At the DFT-r2SCAN level, YPd₅As (P4/mmm) shows a net magnetic moment per formula unit of 0.00 μB.